Calculated properties

Crystal & Space group & System & Functional & Remark & Result \\
\hline
ZnSeO$_{3}$ (zinc selenite) & Pnma, no. 62 & H at an interstitial site & r2SCAN with HSE06 band edges & - & E$_{ZPL}$ (hole capture, initial charge 0) 3.06 eV; Franck-Condon shift d$_{FC}$ for capture of a hole by a center of charge 0 1.44 eV; average phonon energy ⟨ħω⟩ for hole trapping at a defect of charge 0 50 meV; lower bound on the HR factor for hole capture at charge 0 28.9; classical barrier ΔE$_{b}$ for non-radiative hole capture in the 0 charge state 0.45 eV; PL peak position for radiative hole capture by the 0 charge state 1.62 eV \\
La$_{2}$SnZrO$_{7}$ & Fd$\bar{3}$m, no. 227 & random solid solution & r²SCAN & - & atomic volume 14.2 Å³/atom \\
BaSr(CN2)Cl2 & Cm & - & r2SCAN shifted to the HSE06 gap & - & refractive index at 589 nm for light polarized along b 1.69; RI at 589 nm (25° from the c axis) 1.70; index of refraction at 589 nm along a principal axis tilted 18° from a 1.94 \\
BaPd(SO$_{4}$)$_{2}$ & C2/m, no. 12 & O vacancy, crystallographic position 8j, x/a = 0.0, y/b = 0.26, z/c = 0.31 & r2SCAN with HSE06 band edges & further charges may be stable & E$_{ZPL}$ (hole capture, initial charge -1) 2.89 eV; Franck-Condon shift d$_{FC}$ for capture of a hole by a center of charge -1 1.04 eV; average phonon energy ⟨ħω⟩ for hole trapping at a defect of charge -1 61 meV; lower bound on the HR factor for hole capture at charge -1 17.0; classical barrier ΔE$_{b}$ for non-radiative hole capture in the -1 charge state 0.82 eV; PL peak position for radiative hole capture by the -1 charge state 1.85 eV \\